ordered Sc₀.₁₂₅Ga₀.₈₇₅N [Cm], nitrogen self-interstitial (Nᵢ) | HSE | zero phonon line (electron capture at charge +1): 1.75 eV | relaxation energy (electron capture at charge +1): 0.93 eV | emission peak if radiative (electron capture at charge +1): 0.82 eV | emission width at 300 K (electron capture at charge +1): 0.73 eV
Bi2O2S [Pnnm], carriers: holes | a model fitted to full electron-phonon transport (PBEsol, on bands fitted to HSE06's, with spin-orbit coupling) | best power factor with holes, as a mean over directions, by a model fitted to full matrix elements: 5.9 μW/(cm K²)
CoVGe [P4/nmm] | LDA | volume: 13.8 Å³/atom
red copper oxide (Cu₂O) [Pn3̄m], hydrogen–hydrogen defect pair (Hᵢ–Hᵢ) | HSE (remark: the host may rearrange around H_i–H_i(-2)) | transition level above valence band (0/-2): 1.87 eV | transition level below conduction band (0/-2): 0.16 eV
ZrSeS/Mo₀.₅W₀.₅Se₂ bilayer | r²SCAN+rVV10 | binding energy: 15.58 meV/Å² | spacing: 3.40 Å | interface dipole: 0.092 eV
a-Zn₀.₉Hf₀.₁O₁.₁/4H-SiC insulator-semiconductor interface | r²SCAN with hybrid band edges (remark: a learned potential made the glass) | hole barrier: 1.778 eV
AlMgCa₂ [P4/mmm] | r²SCAN | colour CIELAB (L*): 81 | colour CIELAB (a*): -6 | colour CIELAB (b*): -3 | colour CIELAB (C*): 7
PdCs₂O₂ [Immm] | MACE-MPA-0 (machine-learned potential) | lowest optical phonon at the zone centre (negative if imaginary): 17.68 cm⁻¹